Simulation summary

We ran AM05 on YCuOS [P4/nmm] (P = 5 GPa) (remark: without LO-TO splitting) and found that its highest optical phonon frequency at Γ is 568 1/cm.

When Cr2VSe4 [C2/m] is calculated with r2SCAN meta-GGA, the electric field gradient V_zz at Cr is -0.82 ×10²¹ V/m², the η of the EFG at Cr is 0.92, the Cr NQCC (absolute value) is 2.98 MHz, the highest NQR transition frequency for Cr is 1.69 MHz, the electric field gradient V_zz at V is -1.21 ×10²¹ V/m² and the η of the EFG at V is 0.75.

When GaS [P-6m2] is calculated with r²SCAN and r²SCAN+rVV10, the maximum Pockels coefficient r_max is 1.88 pm/V, the maximum electro-optic figure of merit n³r is 30.5 pm/V and the largest n³r divided by the dielectric constant along the field is 3.23 pm/V.

We ran r²SCAN+rVV10 with HSE06 band edges on Sb on Sn's site in La3CuSnSe7 [P63] (in the growth that favours it most) and found that its formation energy ΔE_f with the Fermi level at the center of the bandgap is 0.56 eV.

We ran HSE06 hybrid DFT on Nb5Mo3 [P4/mmm] (remark: without LO-TO splitting) and found that its highest optical phonon frequency at Γ is 256 1/cm.

When a randomly mixed alloy of Fe0.25Mn0.75SiO3 [P21/c] is calculated with r²SCAN+U, the calculated density is 3.83 g cm⁻³ and the relative volume deviation from Vegard's law is 0.0 %.

When TiN on Ga2AsP(110) is calculated with r2SCAN meta-GGA, the energy per unit interface area is 1.87 J/m^2.

When La2ThRe2N6 [I4/mmm] is calculated with r2SCAN meta-GGA, the partial DOS of La 5d states at E_F per eV and La atom is 0.082, the partial DOS of La 4f states at E_F per eV and La atom is 0.031, the partial DOS of Th 6d states at E_F per eV and Th atom is 0.075, the partial DOS of Th 5f states at E_F per eV and Th atom is 0.19, the partial DOS of Re 5d states at E_F per eV and Re atom is 0.68 and the partial DOS of N 2p states at E_F per eV and N atom is 0.11.

When GdRu2SiC [Cmcm] is calculated with r2SCAN meta-GGA, the real part of the relative permittivity at 633 nm is 3.2 and the imaginary relative permittivity (2nk) at 633 nm is 19.

We ran r²SCAN+rVV10 on LiGa(111) on a Cu2ZnGeS4(001) substrate (remark: this method failed a lab check: work of separation) and found that its ideal work of separation (W_sep) is 1.07 J/m^2.

We ran r2SCAN meta-GGA on holes trapped by the film itself in amorphous lanthanum-silicon-oxygen (18.2 at.% La, 18.2 at.% Si and 63.6 at.% O) (averaged over sites) (remark: the same calculation in HSE06 failed its lab check; a learned potential made the glass) and found that its charge-state transition level (2+/+) referenced to the VBM is 0.86 eV, its charge-state transition level (+/0) referenced to the VBM is 0.32 eV and its charge-state transition level (2+/0) referenced to the VBM is 0.59 eV.

We ran r2SCAN meta-GGA on HfO2 [C2/m] and found that its mean Hf Bader volume is 10.5 Å³ and its mean O Bader volume is 16.1 Å³.

We ran r2SCAN meta-GGA on Sr3AgBiO6 [R-3c] and found that its atomic volume is 16 Å³/atom.

When Pr incorporated on the Zn sublattice in ordered ZnSn0.5Si0.5N2 [Pmn21] (chemical potential limit: equilibrium with host decomposition phases) is calculated with r²SCAN with HSE06 band edges, the formation energy ΔE_f with the Fermi level at the center of the bandgap is 2.12 eV.

When CuMn2As2O8 [P-1] (on the lattice of CuZn2As2O8) is calculated with LDA+U (remark: doubtful), the magnetic moment per atom is 0.7 μ_B/atom.

When titanium diphosphide [Pnma] is calculated with r2SCAN meta-GGA, the partial DOS of Ti 3d states at E_F per eV and Ti atom is 0.37 and the partial DOS of P 3p states at E_F per eV and P atom is 0.073.